DFT results

crystal  symmetry  functional  calculated bandgap energy [eV]
Ti4Pd3Al2  C2/m  r²SCAN  0.00